DFT results

Q: What does MACE-MPA-0 (machine-learned potential) give for TiWCo5CuAl4 (Pmmm)?
A: The unit cell volume (12 atoms) is 148.6 Å³.

Q: What does HSE06+D3 give for GaCd<sub>2</sub>CuTe<sub>4</sub> (I-42m, tetragonal)?
A: The unit cell volume is 475.7 Å³ and the number of atoms in the cell is 16.

Q: What does r²SCAN give for ZnHgCdMg<sub>2</sub>Se<sub>5</sub> (Cm, monoclinic)?
A: The unit cell volume (20 atoms) is 532.2 Å³.

Task: estimate the r2SCAN+rVV10 result for LiRbSeCl<sub>6</sub> (P312, trigonal).
Answer: unit cell volume 256.9 Å³ and number of formula units Z 1

Task: estimate the GGA-PBEsol result for Th2S3-type Ti2O3 (Pnma).
Answer: unit cell volume (20 atoms) 177.4 Å³

Q: What does r²SCAN give for Fe<sub>4</sub>Sb<sub>5</sub>Te<sub>3</sub> (P1, triclinic)?
A: The unit cell volume (12 atoms) is 255.4 Å³.

Q: What does r²SCAN give for Ti<sub>4</sub>Ba<sub>4</sub>O<sub>11</sub> (P4/mmm, tetragonal)?
A: The unit cell volume (Z = 1) is 257.4 Å³.

Q: What does r²SCAN give for Cu<sub>4</sub>CaP<sub>2</sub> (P4<sub>2</sub>/mnm, tetragonal)?
A: The unit cell volume (14 atoms) is 198.1 Å³.

Q: What does GGA-PBEsol give for Tl (P6<sub>3</sub>/mmc, hexagonal)?
A: The unit cell volume is 57.32 Å³ and the number of atoms in the cell is 2.

Q: What does r²SCAN give for Sr2AgAu4Al3 (P-4m2)?
A: The unit cell volume is 217.7 Å³ and the number of formula units Z is 1.

Task: estimate the r²SCAN result for Ir<sub>2</sub>RuZr<sub>3</sub> (Cmmm, orthorhombic).
Answer: unit cell volume (Z = 2) 211.3 Å³ and volume per atom 17.61 Å³

Task: estimate the r2SCAN+rVV10 result for Ga<sub>4</sub>Rb<sub>4</sub>SiBr<sub>12</sub> (R3, rhombohedral).
Answer: unit cell volume (hexagonal axes) 2230 Å³ and number of atoms in the cell 63

Task: estimate the GGA-PBEsol result for Al<sub>2</sub>Nb<sub>3</sub>ZrC<sub>2</sub> (P3m1, trigonal).
Answer: unit cell volume (8 atoms) 119.0 Å³

Q: What does MACE-MPA-0 (machine-learned potential) give for Ca2HfZr3Ir4 (C222)?
A: The unit cell volume is 449.4 Å³ and the number of formula units Z is 2.

Task: estimate the r²SCAN result for Hf<sub>2</sub>S (P6<sub>3</sub>/mmc, hexagonal).
Answer: unit cell volume (6 atoms) 115.9 Å³

Q: What does r²SCAN give for CoZr<sub>2</sub> (I4/mcm, tetragonal)?
A: The unit cell volume is 220.6 Å³ and the number of formula units Z is 4.

Q: What does PET-MAD-S 1.6 (machine-learned potential) give for ordered W<sub>0.5</sub>Mo<sub>0.5</sub> (R-3m, rhombohedral)?
A: The unit cell volume (hexagonal axes) is 97.67 Å³, the number of atoms in the cell is 6 and the volume per atom is 16.28 Å³.

Task: estimate the WC result for TlRbP (C2/m, monoclinic).
Answer: unit cell volume 350.2 Å³ and number of atoms in the cell 12

Q: What does r²SCAN give for Ag3ZnF6 (P21/c)?
A: The unit cell volume is 271.0 Å³, the number of formula units Z is 2 and the volume per atom is 13.55 Å³.

Task: estimate the r²SCAN result for ScCuF<sub>4</sub> (R-3m, rhombohedral).
Answer: unit cell volume (hexagonal axes) 210.3 Å³, number of atoms in the cell 18 and volume per atom 11.68 Å³

Task: estimate the r²SCAN result for WPdSr<sub>2</sub>O<sub>6</sub> (Fm-3m, cubic).
Answer: unit cell volume 533.6 Å³ and number of atoms in the cell 40

Task: estimate the r2SCAN+rVV10 result for Ti<sub>2</sub>HfO<sub>6</sub> (C2/m, monoclinic).
Answer: unit cell volume (18 atoms) 204.3 Å³

Q: What does EAM (force field) give for MoW<sub>2</sub>Ta (Immm, orthorhombic)?
A: The unit cell volume (Z = 2) is 130.4 Å³.

Task: estimate the DFT-LDA result for InAu<sub>2</sub> (Fd-3m, cubic).
Answer: unit cell volume 459.9 Å³ and number of formula units Z 8